We ran r2SCAN meta-GGA on orthorhombic NaNb₃O₈ [Ibam, no. 72] and found that its formation energy is -2.8 eV/atom.
We ran r2SCAN meta-GGA on Y2Hf3ZrRh6 [I4mm] and found that its calculated band gap is 0.0 eV.
We ran r2SCAN shifted to the HSE06 gap on orthorhombic Li₃GaF₆ [Pna2₁, no. 33] and found that its refractive index at long wavelengths is 1.41, its electronic permittivity is 1.98, its refractive index at 589 nm is 1.41, its birefringence at long wavelengths is 0.011, its birefringence at 589 nm is 0.012 and its Abbe number is 120.
We ran r2SCAN meta-GGA on cubic TbNi₄Au [F-43m, no. 216] and found that its field gradient Vzz (Tb) is 0.00 ×10²¹ V/m², its field gradient Vzz (Ni) is 0.22 ×10²¹ V/m², its field gradient's asymmetry (Ni) is 0.00, its quadrupole coupling size (Ni) is 0.880 MHz, its highest NQR line (Ni) is 0.440 MHz and its field gradient Vzz (Au) is 0.00 ×10²¹ V/m².
We ran r2SCAN meta-GGA on monoclinic Ti₃Ni₂Ir₂ [C2/m, no. 12] and found that its interband ε2 (0.5 eV) is 71, its interband ε2 (0.75 eV) is 58, its interband ε2 (1 eV) is 37, its interband ε2 (1.25 eV) is 32, its interband ε2 (1.5 eV) is 35 and its interband ε2 (2 eV) is 31.
We ran r2SCAN meta-GGA on orthorhombic NbRhZn [Imm2, no. 44] and found that its formation energy is -0.4 eV/atom.
We ran HSE06 + SOC on holes in tetragonal TaMoN [P4/nmm, no. 129] and found that its Seebeck coefficient at 300 K (doping 1e+18 per cm³) is 2 μV/K, its Seebeck coefficient at 300 K (doping 1e+19 per cm³) is 2 μV/K, its Seebeck coefficient at 300 K (doping 1e+20 per cm³) is 2 μV/K and its Seebeck coefficient at 300 K (doping 1e+21 per cm³) is 0 μV/K.
When monoclinic Ti₃PtP₂ [Pm, no. 6] is calculated with r2SCAN+rVV10, the volume is 16 Å³/atom.
When NbSI [F-43m] is calculated with r2SCAN+rVV10, the formation energy is -1.0 eV/atom.
We ran DD-r2SCANH with spin-orbit coupling on Mg2TaN3 [Cmcm] and found that its calculated band gap is 3.5 eV.
When cubic Eu₃S₄ [I-43d, no. 220] is calculated with r2SCAN meta-GGA, the states at the Fermi level is 1.49 per eV per atom.
When BaCaPtAl [R3m] is calculated with SevenNet-l3i5 (machine-learned potential) (remark: without LO-TO splitting), the highest zone-center phonon is 292 cm-1.
We ran r2SCAN+rVV10 on triclinic C₁₆H₈Br₄I₃S₁₂ [P-1, no. 2] and found that its wavelength (dip in reflectance) is 440 nm and its reflectance (dip in reflectance) is 17 %.
When C14H16FN5O3 [P-1] is calculated with r2SCAN+rVV10, the calculated band gap is 2.5 eV.
When tetragonal MoNi₁₄Ga [P4/mmm, no. 123] is calculated with r2SCAN + SOC, the spin magnetisation is 0.42 T.
We ran DFT (PBEsol) on rhombohedral BaSrICl₃ [R3m, no. 160] and found that its formation energy is -2.4 eV/atom.
We ran r2SCAN+rVV10 on hexagonal CuZn₅ [P-62m, no. 189] and found that its density is 8.18 g/cm³, its energy above competing phases is -1 meV/atom, its cohesive energy is 2.16 eV/atom and its states at Fermi level is 0.16 per eV per atom.
We ran r2SCAN meta-GGA on cubic Ti₄C₃N [Pm-3m, no. 221] (at 600 K) and found that its cubic forces at classical thermal displacements percent of harmonic is 13, its four phonon percent of heat carrying phonons scattering is 6 and its tunnelling percent of conductivity is 2.
When Rb5NpO6 [C2/m] is calculated with r2SCAN meta-GGA, the bulk over shear modulus is 2.01, the longitudinal sound speed is 3.40 km/s, the transverse sound speed is 1.86 km/s, the mean sound speed is 2.07 km/s, the Debye temperature is 226 K and the minimum lattice thermal conductivity is 0.53 W/(m K).
We ran HSE06 hybrid DFT on cubic Mn₂OsSi [F-43m, no. 216] (remark: not the ground state) and found that its density of states within about 0.2 eV of the Fermi level is 0.155 states/eV per atom, its spin polarisation near the Fermi level is 97.26 %, its shear modulus (Hill average) is 63.26 GPa, its Young's modulus (Hill average) is 170.7 GPa, its elastic constant C11 is 222.0 GPa and its elastic constant C12 is 172.6 GPa.
When a tin dopant on an antimony site (Sn_Sb) in 2H-GaSb (in the growth that favours it most) is calculated with r2SCAN+rVV10 with HSE06 band edges, the formation energy with Fermi level at valence band top (charge 0) is 0.36 eV and the formation energy with Fermi level at valence band top (charge -1) is 0.38 eV.
When tetragonal LiMg₂AlS₄ [I-4, no. 82] is calculated with r2SCAN meta-GGA, the bulk modulus is 55 GPa.
When a dilute Ge solute in CoB [Pnma] is calculated with r2SCAN meta-GGA, the heat of solution of Ge on Co's site is 3.54 eV, the heat of solution of Ge on Co's site at saturation is 3.56 eV and the change of volume by one atom of Ge on Co's site is 5.4 Å³.
We ran r2SCAN meta-GGA on monoclinic Ge₂SSe₃ [Cm, no. 8] (remark: doubtful: it includes the strain energy of another functional's geometry) and found that its formation energy is -0.3 eV/atom.